Computed values

crystal & symmetry & case & theory & result \\
\hline
tetragonal TaRuPd2 & P4/mmm, tetragonal & Ru-99 Moessbauer spectrometry & r2SCAN & Ru isomer shift relative to Ru metal -0.19 mm/s; eQV_zz(Ru) -0.40 mm/s; Vzz(Ru) -5.17 ×10²¹ V/m²; ηQ(Ru) 0.00 \\
orthorhombic TaNiRuPd & Pmmm, orthorhombic & Ru-99 Moessbauer spectrometry & r2SCAN & Ru isomer shift relative to Ru metal -0.10 mm/s; eQV_zz(Ru) -0.52 mm/s; Vzz(Ru) -6.66 ×10²¹ V/m²; ηQ(Ru) 0.30 \\
rhombohedral La6RuRh & R-3, rhombohedral & Ru-99 Moessbauer spectrometry & r2SCAN & Ru isomer shift relative to Ru metal 0.46 mm/s; eQV_zz(Ru) -0.01 mm/s; Vzz(Ru) -0.086 ×10²¹ V/m²; ηQ(Ru) 0.00 \\
tetragonal Sr10FeRu4O20 & I4/m, tetragonal & Ru-99 Moessbauer spectrometry & r2SCAN & Ru isomer shift relative to Ru metal -0.19 mm/s; eQV_zz(Ru) 0.28 mm/s; Vzz(Ru) 3.59 ×10²¹ V/m²; ηQ(Ru) 0.65 \\
La6RuAu2O & P21/c & 99Ru Mössbauer spectrum & r2SCAN & Ru isomer shift relative to Ru metal 0.56 mm/s; eQV_zz(Ru) -0.12 mm/s; Vzz(Ru) -1.52 ×10²¹ V/m²; ηQ(Ru) 0.85 \\
cubic ScRu2Bi & Fm-3m, cubic & Ru-99 Moessbauer spectrometry & r2SCAN & Ru isomer shift relative to Ru metal -0.74 mm/s; eQV_zz(Ru) 0.00 mm/s \\
Mg6RuGa2 & P-62m & 99Ru Mössbauer spectrum & r2SCAN & Ru isomer shift relative to Ru metal -0.37 mm/s; eQV_zz(Ru) 0.14 mm/s; Vzz(Ru) 1.80 ×10²¹ V/m²; ηQ(Ru) 0.00 \\
Y2RuGa3 & R-3m & 99Ru Mössbauer spectrum & r2SCAN & Ru isomer shift relative to Ru metal -0.45 mm/s; eQV_zz(Ru) 0.40 mm/s; Vzz(Ru) 5.17 ×10²¹ V/m²; ηQ(Ru) 0.00 \\
cubic ScHfRuIr & F-43m, cubic & Ru-99 Moessbauer spectrometry & r2SCAN & Ru isomer shift relative to Ru metal -0.20 mm/s; eQV_zz(Ru) 0.00 mm/s \\
tetragonal Hf3RuPd2 & P4/mmm, tetragonal & Ru-99 Moessbauer spectrometry & r2SCAN & Ru isomer shift relative to Ru metal -0.05 mm/s; eQV_zz(Ru) -0.10 mm/s; Vzz(Ru) -1.24 ×10²¹ V/m²; ηQ(Ru) 0.00 \\
hexagonal LaRu3B2 & P6/mmm, hexagonal & Ru-99 Moessbauer spectrometry & r2SCAN & Ru isomer shift relative to Ru metal -0.20 mm/s; eQV_zz(Ru) 0.60 mm/s; Vzz(Ru) 7.69 ×10²¹ V/m²; ηQ(Ru) 0.77 \\
trigonal SrAlRuO6 & P312, trigonal & Ru-99 Moessbauer spectrometry & r2SCAN & Ru isomer shift relative to Ru metal 0.56 mm/s; eQV_zz(Ru) -1.18 mm/s; Vzz(Ru) -15.2 ×10²¹ V/m²; ηQ(Ru) 0.00 \\